CsLuP2O7 (P21/c) by HSE06 -> calculated energy gap 6.97 eV
K2LiBO3 (C2) by r²SCAN -> phonon cut-off frequency ν_max 1335 1/cm, zone-center wavenumber νLO of the highest longitudinal mode 1335 1/cm, average phonon frequency ⟨ω⟩ 415 1/cm, equivalent Debye temperature for the first phonon frequency moment 797 K, largest phonon DOS gap 250 1/cm, vibrational energy at 0 K 77.3 meV per atom
NbI5 (P-1) by r²SCAN+rVV10 -> hole effective mass mh* at 23° to the [110] axis 0.63 mₑ, hole effective mass at 14° from the a axis 2.0 mₑ, hole eff. mass (17° from ab-plane normal) 3.3 mₑ
SrCrIrO6 (P312) by r²SCAN -> magnetic moment 0.00 Bohr magnetons per atom
Mg2Ti3Se8 (P213) by r²SCAN -> crystal density 4.43 g/cm^3, E_hull (compound itself excluded from the hull) 58 meV per atom, cohesive energy Ec 4.19 eV/atom
LaPt2Sb2 (P21/m) by r²SCAN -> average interband dielectric loss factor ε″ over the 800–2500 nm band 34
Sr2RhPdSn4 (Amm2) by r²SCAN -> PDOS(EF) of strontium 4d orbitals per eV per atom of Sr 0.30, PDOS(EF) of rhodium 4d orbitals per eV per atom of Rh 0.47, PDOS(EF) of palladium 4d orbitals per eV per atom of Pd 0.18, PDOS(EF) of tin 5s orbitals per eV per atom of Sn 0.060, PDOS(EF) of tin 5p orbitals per eV per atom of Sn 0.35
MoSb (P4/nmm) by r²SCAN+rVV10 -> shear modulus 38.7 GPa, elastic modulus (E) 97.6 GPa, Poisson's coefficient ν 0.26, crystal density 8.62 g/cm^3, bulk modulus (K) 65.6 GPa, universal elastic anisotropy index 2.6
NaCd4O5 (Immm) by r²SCAN+rVV10 -> polarization contrast in reflectance at 633 nm 5 points
Mn7Pd9 (I4/mmm) by r²SCAN -> bulk modulus 146 GPa
BaSr2CuF8 (P-1) by r²SCAN+U -> E_hull 76 meV per atom, crystal density 4.49 g/cm^3
Na2CoS2 (Ibam) by r²SCAN -> first moment of the normalized sodium partial phonon density of states 147 1/cm, first moment of the normalized cobalt partial phonon density of states 172 1/cm, first moment of the normalized sulfur partial phonon density of states 211 1/cm
Mn2PaF11 (C2/c) by r²SCAN+U -> atomic volume 13.8 Å^3/atom
Hf4In2BN (P-3m1), Pb(In) defect, on 1 of 8 sublattice sites by HSE06 -> ΔE_sub 0.17 eV
Sr2Ag4Zn3Sn (P-4m2) by r²SCAN -> shear modulus 16.2 GPa, elastic modulus (E) 44.5 GPa, Poisson's coefficient ν 0.37, crystal density 6.80 g/cm^3, bulk modulus (K) 58.1 GPa, universal elastic anisotropy index 0.85
TiAu5 (Cmmm), at 5 GPa by r²SCAN -> lowest ω_opt(Γ) (< 0 if imaginary) 57.10 1/cm
CaZnPt2O6 (Cmmm) by r²SCAN -> magnetic moment 0.00 Bohr magnetons per atom
Ca2NbN3 (C2/c) by r²SCAN -> E_form -1.40 eV/atom
Ba2Ag5Zn4 (C2/m) by r²SCAN -> mean Bader effective charge QB of Ba 1.26 e, mean Bader effective charge QB of Ag -0.40 e, mean Bader effective charge QB of Zn -0.13 e
Fe6Co3SiGe2 (C2/m) by HSE06 -> E_form -0.24 eV/atom
rutile-type CoF2 by r²SCAN+U -> splitting between the top valence band and the next same-spin band 0.02 eV
K2Na2OSe (P4mm), biaxial ε∥ = -1.6%, (100) plane by DD-r²SCANH -> calculated energy gap 4.20 eV
La4RhIrSe2 (P2/m) by r²SCAN+rVV10 (remark: metallic, and in good metals electrons carry most of the heat) -> Pugh's ratio B/G 2.33, speed of longitudinal sound waves 3.92 km s⁻¹, transverse sound velocity 2.05 km s⁻¹, mean sound velocity vm 2.29 km s⁻¹, θD 226 K, minimum phonon thermal conductivity 0.49 W/(m K)
SrAu3Ge (P4/nmm) by r²SCAN -> shear modulus 24 GPa, elastic modulus (E) 65 GPa
La2NiSn2 (C2/m) by r²SCAN -> lightness in the CIE L*a*b* color space 72, a* 1, colour coordinate b* 0.00, C* 1
Ni5GaP (P4/mmm) by r²SCAN -> shear modulus 100 GPa, elastic modulus (E) 257 GPa
a-Co72Fe16Nb12 (at.%) by r²SCAN (remark: a learned potential made the glass) -> mass per unit volume 8.704 g/cm^3, CN_avg 12.627, mean bond length ⟨d⟩ 2.582 Å, formation energy 0.072 eV/atom
Ca2YRhO6 (P21/c) by r²SCAN -> EFG Vzz (Rh) 3.14 ×10²¹ V/m², Rh quadrupolar asymmetry parameter ηQ 0.22
Zr4PtAu3 (Cm) by r²SCAN -> mean Bader effective charge QB of Zr 1.75 e, mean Bader effective charge QB of Pt -1.92 e, mean Bader effective charge QB of Au -1.69 e
Tl3PbBr5 (P212121) by r²SCAN+rVV10 -> number of 4p electrons per bromine atom in filled states 5.4, occupied Br 4p band center relative to the valence band maximum -1.57 eV
Ca2HfVO6 (P21/c) by r²SCAN+U shifted to the HSE06 gap -> calculated absorption onset relative to the band gap 0.25 eV, direct optical absorption onset E_onset at 10 μm⁻¹ 2.89 eV, 589 nm absorption coefficient due to k-conserving transitions 0.00 per μm, ideal solar conversion efficiency of a 0.5 micron thick PV cell without phonon-assisted absorption 6.3 %
NiCu2Au (I4/mmm) by r²SCAN -> unscreened Drude plasma energy 6.26 eV, localised surface plasmon Q factor (−ε1/ε2) for 633 nm light 0.46, solar absorptance of an opaque sample 33 %, VLT (10 nm film) 23 %, spectral width of the indefinite-permittivity range 0.00 eV, average interband dielectric loss factor ε″ over the 800–2500 nm band 28